First-principles data

| compound | space group | method | result |
|---|---|---|---|
| RaN$_{2}$ | C2/c, monoclinic | r2SCAN | unit cell volume 243.7 Å³; number of formula units Z 4; volume per atom 20.31 Å³ |
| S | Pm-3m | TPSS | unit cell volume 17.39 Å³; number of atoms in the cell 1 |
| MgAuZn2 | I4/mmm | PET-MAD-S 1.6 (machine-learned potential) | volume of the conventional unit cell 126.4 Å³; number of atoms in the cell 8 |
| BaSrCa4P4 | C2/m | MACE-MPA-0 (machine-learned potential) | volume of the conventional unit cell 589.9 Å³; number of atoms in the cell 20 |